Computed values

trigonal MgZnO₂ (P3m1) / PBE+D3 / volume of the conventional unit cell 48.70 Å³ / number of formula units Z 1
Fe4BSb2 (I4/mcm) / DFT (r2SCAN) / volume of the conventional unit cell (Z = 4) 402.6 Å³ / volume per atom 14.38 Å³
trigonal RuNi₇Ge₄ (P-3m1) / hybrid DFT (HSE06) / volume of the conventional unit cell (Z = 1) 140.5 Å³ / volume per atom 11.71 Å³
cubic LiMgRhAl (F-43m) / DFT (r2SCAN) / volume of the conventional unit cell (16 atoms) 232.0 Å³
orthorhombic InAlAsSb (Pmmn) / N12 / volume of the conventional unit cell 172.9 Å³ / number of formula units Z 2
YSc4N5 (C2/m) / DFT-PBEsol / volume of the conventional unit cell (20 atoms) 236.5 Å³
Ti2C (P-3m1) / hybrid DFT (HSE06) / volume of the conventional unit cell (Z = 1) 39.25 Å³ / volume per atom 13.08 Å³
hexagonal MoN₂ (molybdenum dinitride) (P6₃/mmc) / PET-OMAD-S (machine-learned potential) / volume of the conventional unit cell (Z = 2) 55.77 Å³ / volume per atom 9.294 Å³
Na5Al32Ge4 (P-4m2) / r²SCAN+rVV10 / volume of the conventional unit cell (41 atoms) 729.0 Å³
orthorhombic LiBeF₃ (lithium trifluoroberyllate) (Fmmm) / r²SCAN+rVV10 / volume of the conventional unit cell (40 atoms) 533.6 Å³ / volume per atom 13.34 Å³
rhombohedral CoMnO₂ (R-3m) / r²SCAN+U / volume of the conventional unit cell (hexagonal axes) 123.5 Å³ / number of formula units Z 3
orthorhombic Zr₂TaRu₆Sn₃ (Cmmm) / PET-OMAD-S (machine-learned potential) / volume of the conventional unit cell (Z = 2) 390.4 Å³
SnZrO3 (Pm-3m) / DFT (LDA) / volume of the conventional unit cell (5 atoms) 68.77 Å³
tetragonal Pb₃Se₂Te (I4/mmm) / DFT-PBE / volume of the conventional unit cell (Z = 2) 381.2 Å³
tetragonal RbAgHgS₂ (I-4m2) / DFT (LDA) / volume of the conventional unit cell (Z = 2) 230.5 Å³
rhombohedral ThPuBr₆ (R-3) / r²SCAN+U / volume of the conventional unit cell (hexagonal axes) 899.5 Å³ / number of formula units Z 3
TaAu2 (P6/mmm) / PET-MAD-S 1.6 (machine-learned potential) / volume of the conventional unit cell 51.16 Å³ / number of formula units Z 1
trigonal Li₂BaCaSb₂ (P-3m1) / MACE-MPA-0 (machine-learned potential) / volume of the conventional unit cell (6 atoms) 167.6 Å³
cubic Na₆BaBr₈ (Fm-3m) / r²SCAN+rVV10 / volume of the conventional unit cell 1724 Å³ / number of atoms in the cell 60 / volume per atom 28.74 Å³
tetragonal Al₃Ni₄ (I4/mmm) / r²SCAN+rVV10 / volume of the conventional unit cell 164.8 Å³ / number of atoms in the cell 14
trigonal Li₃Sc₃Nb₂C₄ (P-3m1) / DFT (r2SCAN) / volume of the conventional unit cell (12 atoms) 188.5 Å³ / volume per atom 15.71 Å³
monoclinic Ag₂TaV₂Se₆ (C2/m) / DFT (r2SCAN) / volume of the conventional unit cell 469.9 Å³ / number of formula units Z 2 / volume per atom 21.36 Å³
orthorhombic ZrTiN (Pmn2₁) / PET-MAD-S 1.6 (machine-learned potential) / volume of the conventional unit cell 85.20 Å³ / number of formula units Z 2 / volume per atom 14.20 Å³
Sr2Ag4In3 (Cmce) / DFT (r2SCAN) / volume of the conventional unit cell 881.3 Å³ / number of atoms in the cell 36 / volume per atom 24.48 Å³